Calculated properties

With SG4, we obtain for TlHg2LiS4 (space group I-42m, tetragonal) a unit cell volume (16 atoms) of 389.9 Å³.
With PBEsol, we obtain for cassiterite (stannic oxide) a unit cell volume (Z = 2) of 72.70 Å³.
With r2SCAN, we obtain for In4PdSr (space group Cmcm, orthorhombic) a volume of the conventional unit cell (Z = 4) of 592.7 Å³.
Calculations on CsKMgCl4 (space group Pnma) with r2SCAN yield a unit cell volume of 1077 Å³, a number of atoms in the cell of 28 and a volume per atom of 38.46 Å³.